Calculated properties

With r²SCAN+rVV10, we obtain for CaMgAl2Te2S3 (P3m1, trigonal) a cell volume V (Z = 1) of 228.7 Å³.

With DFT-PBEsol, we obtain for ScRuFe2O6 (R3, rhombohedral) a unit cell volume (hexagonal axes) of 312.3 Å³ and a number of atoms in the cell of 30.

Calculations on HeCs2PdI6 (Fm-3m, cubic) with r²SCAN+rVV10 yield a cell volume V (Z = 4) of 1504 Å³.

Calculations on ZrNbMo (I4mm, tetragonal) with r²SCAN-L yield a unit cell volume of 112.6 Å³ and a number of formula units Z of 2.

Calculations on CSi3O8 (P3m1, trigonal) with DFT-PBE yield a cell volume of 184.6 Å³, a number of formula units Z of 1 and a volume per atom of 15.38 Å³.

Calculations on La4As (Pm-3m, cubic) with DFT (LDA) yield a volume of the conventional unit cell of 184.8 Å³ and a number of formula units Z of 1.

Calculations on rock-salt NaCl (Fm-3m, cubic) with rev-vdW-DF2 yield a conventional cell volume (Z = 4) of 178.8 Å³.

Calculations on weberite-type Gd3NbO7 (C2221, orthorhombic) with DFT-PBEsol yield a cell volume (Z = 4) of 595.7 Å³.